First-principles data

Crystal	Symmetry	Method	Wavenumber of the lowest-lying optical phonon at the Brillouin zone centre (negative if imaginary) [cm^-1]
ZrAgCuAl	P4mm	GGA-PBEsol	128.1